Compound	Space group	Functional	Result	lab value
potassium magnesium aluminum fluoride KMgAlF₆	Imma, no. 74	r2SCAN meta-GGA	density 2.78 g/cm³; energy above competing phases 10 meV/atom; cohesive energy 4.98 eV/atom	-
Cs3W2Cl9	R3m	r²SCAN+U+rVV10	density 4.46 g/cm³; energy above competing phases -15 meV/atom	-
vanadium rhenium oxide VReO₆	Pc, no. 7	r²SCAN+rVV10	density 5.84 g/cm³; energy above competing phases 4 meV/atom; cohesive energy 5.77 eV/atom	-
zirconium molybdenum phosphide ZrMoP	P6̄2m, no. 189	DFT (PBE)	density 7.53 g/cm³; energy above competing phases -60 meV/atom; cohesive energy 6.34 eV/atom; states at Fermi level 0.43 per eV per atom	-
cesium osmium tungsten oxide Cs₂OsWO₈	I4̄2m, no. 121	r2SCAN meta-GGA	density 5.05 g/cm³; cohesive energy 5.12 eV/atom	-
cobalt platinum tin selenide CoPt₃Sn₂Se₁₂	P2/m, no. 10	r²SCAN+rVV10	density 7.64 g/cm³; energy above competing phases 29 meV/atom; cohesive energy 3.90 eV/atom; states at Fermi level 0.22 per eV per atom	-
cobalt iron gallium oxide CoFe₄GaO₈	P2₁, no. 4	r²SCAN+U	density 5.37 g/cm³; energy above competing phases 7 meV/atom	-
4Hb-tantalum(IV) selenide	P6₃/mmc, no. 194	DFT (PBE)	density 7.85 g/cm³; energy above competing phases 7 meV/atom; cohesive energy 5.27 eV/atom; states at Fermi level 0.72 per eV per atom	TaSe2 (α): density = 8.6 g/cm³
AgCN	R3m	r²SCAN+rVV10	density 4.43 g/cm³; energy above competing phases 507 meV/atom; cohesive energy 4.73 eV/atom	density = 3950 kg/m³ (298 K)
potassium cobalt sulfide KCoS₂	Cmcm, no. 63	r2SCAN meta-GGA	density 2.91 g/cm³; cohesive energy 3.65 eV/atom	-
ordered AlSb₀.₇₅P₀.₂₅	P4̄3m, no. 215	DFT (PBEsol)	density 3.898 g/cm³; mean distance to the nearest neighbour 2.518 Å; lattice constant a 5.989 Å; mean distance from P to its 4 nearest neighbours 2.439 Å; mean distance from Sb to its 4 nearest neighbours 2.649 Å	-
titanium(III) chloride	C2/m, no. 12	r²SCAN+U+rVV10	density 2.64 g/cm³; energy above competing phases -106 meV/atom	TiCl3 (hexagonal): density = 2.64 g/cm³ (298 K)
cobalt aluminum tungsten oxide CoAlWO₆	P312, no. 149	r2SCAN meta-GGA	density 7.29 g/cm³; energy above competing phases 43 meV/atom; cohesive energy 5.98 eV/atom	-
strontium iron tungsten oxide Sr₃Fe₂W₂O₁₂	P4̄, no. 81	r²SCAN+U	density 6.45 g/cm³	-
KLuS2	R-3m	r²SCAN+rVV10	density 4.75 g/cm³; energy above competing phases -195 meV/atom; cohesive energy 5.07 eV/atom	-
Hf-Ta-Co compound HfTaCo₂	Fm3̄m, no. 225	r2SCAN meta-GGA	density 13.11 g/cm³; cohesive energy 6.21 eV/atom; states at Fermi level 0.802 per eV per atom	-
Lu₃GeB	Pm3̄m, no. 221	r2SCAN meta-GGA	density 9.25 g/cm³; cohesive energy 5.07 eV/atom; states at Fermi level 0.22 per eV per atom	-
Mg-Co-Sn compound MgCo₂Sn	Fm3̄m, no. 225	DFT (PBE)	density 7.58 g/cm³; energy above competing phases 43 meV/atom; cohesive energy 3.73 eV/atom; states at Fermi level 0.40 per eV per atom	-
beta-zirconium oxyphosphate	-	r2SCAN meta-GGA	density 3.73 g/cm³; energy above competing phases -26 meV/atom; cohesive energy 6.45 eV/atom	-
cesium thallium iron fluoride Cs₂TlFeF₆	Fm3̄m, no. 225	r²SCAN+U	density 5.41 g/cm³; energy above competing phases -15 meV/atom	-
lithium fluoroborate	P3₁21, no. 152	r2SCAN meta-GGA	density 2.13 g/cm³; energy above competing phases -75 meV/atom; cohesive energy 5.05 eV/atom	density = 1.967 g/cm³
strontium dioxide	I4/mmm, no. 139	DFT (PBE)	density 4.59 g/cm³; energy above competing phases -61 meV/atom; cohesive energy 4.49 eV/atom	density = 4.78 g/cm³
cobalt platinum hydride Co₅Pt₄H	I4̄m2, no. 119	r2SCAN meta-GGA	density 14.79 g/cm³; energy above competing phases 58 meV/atom; cohesive energy 4.93 eV/atom; states at Fermi level 0.69 per eV per atom	-
lithium gadolinium silicide Li₃GdSi₂	P3̄m1, no. 164	r2SCAN meta-GGA	density 3.60 g/cm³; energy above competing phases 140 meV/atom; cohesive energy 3.35 eV/atom; states at Fermi level 0.53 per eV per atom	-
rhombohedral yttrium oxide fluoride	-	r2SCAN meta-GGA	density 5.23 g/cm³; energy above competing phases -28 meV/atom; cohesive energy 6.82 eV/atom	density = 5.23 g/cm³ (rhombohedral, powder, X-ray density, X-ray diffraction)
sodium niobium selenide Na₃NbSe₄	I4̄3m, no. 217	DFT (PBE)	density 3.74 g/cm³; energy above competing phases -28 meV/atom; cohesive energy 3.56 eV/atom	-
TcRh2H2	I4/mmm	r2SCAN meta-GGA	density 11.02 g/cm³; energy above competing phases 72 meV/atom; cohesive energy 4.40 eV/atom; states at Fermi level 0.50 per eV per atom	-
barium calcium lanthanum antimonide Ba₂CaLaSb₂	Immm, no. 71	r²SCAN+rVV10	density 5.09 g/cm³; cohesive energy 3.82 eV/atom; states at Fermi level 0.682 per eV per atom	-
Li-Au compound LiAu₂	Fd3̄m, no. 227	r2SCAN meta-GGA	density 11.56 g/cm³; energy above competing phases 93 meV/atom; cohesive energy 3.14 eV/atom; states at Fermi level 0.28 per eV per atom	-
barium calcium phosphide BaCaP	Pnma, no. 62	r2SCAN meta-GGA	density 3.87 g/cm³; cohesive energy 3.49 eV/atom	-
TiNb2Sn	P42/mmc	r2SCAN meta-GGA	density 7.92 g/cm³; cohesive energy 5.45 eV/atom; states at Fermi level 1.15 per eV per atom	-
CaNd₈S₉F₈	I4mm, no. 107	r2SCAN meta-GGA	density 5.56 g/cm³; energy above competing phases 33 meV/atom; states at Fermi level 0.01 per eV per atom	-